DFT results

We ran PET-OMAD-S (machine-learned potential) on Mg2SiGe2 (#160) and found that its volume of the conventional unit cell (hexagonal axes) is 727.6 Å³ and its number of formula units Z is 6.
We ran DFT-r2SCAN on InAlN2 (#156) and found that its volume of the conventional unit cell is 51.74 Å³, its number of formula units Z is 1 and its volume per atom is 12.93 Å³.
We ran DFT-r2SCAN on ScAsS2 (#1) and found that its volume of the conventional unit cell (8 atoms) is 193.3 Å³.
When Hf2Au (I4/mmm) is calculated with DFT-PBEsol, the volume of the conventional unit cell (6 atoms) is 118.4 Å³.
We ran PET-MAD-S 1.6 (machine-learned potential) on CaAu3Sn3 (#11) and found that its volume of the conventional unit cell is 332.7 Å³ and its number of atoms in the cell is 14.
We ran DFT-r2SCAN on IrPdZnGa (#216) and found that its volume of the conventional unit cell (16 atoms) is 221.9 Å³.
We ran MACE-MPA-0 (machine-learned potential) on Fe3Co4PtPd4 (#25) and found that its volume of the conventional unit cell (12 atoms) is 160.7 Å³.
We ran rev-vdW-DF2 on Ti2RuAl5 (#65) and found that its volume of the conventional unit cell is 243.0 Å³ and its number of formula units Z is 2.
When B2NAs (I-42d) is calculated with DFT-PBEsol, the volume of the conventional unit cell (Z = 4) is 147.5 Å³.
We ran r2SCAN+rVV10 on BrF (P21) and found that its volume of the conventional unit cell is 80.48 Å³ and its number of formula units Z is 2.
We ran DFT-PBEsol on PdSi2 (#225) and found that its volume of the conventional unit cell (12 atoms) is 190.3 Å³ and its volume per atom is 15.86 Å³.
We ran DFT-r2SCAN on Pb2TcO4 (#139) and found that its volume of the conventional unit cell is 197.0 Å³ and its number of formula units Z is 2.
When Mg4Nb4FeRu3Ni4 (#215) is calculated with SG4, the volume of the conventional unit cell (Z = 1) is 226.6 Å³.
When ScInSe3 (Cm) is calculated with DFT-PBEsol, the volume of the conventional unit cell (20 atoms) is 495.5 Å³.
We ran DFT-PBEsol on Ho5NiPb3 (#193) and found that its volume of the conventional unit cell (18 atoms) is 458.6 Å³.
When Mn2Co3Si (#194) is calculated with DFT-r2SCAN, the volume of the conventional unit cell (12 atoms) is 146.0 Å³ and the volume per atom is 12.17 Å³.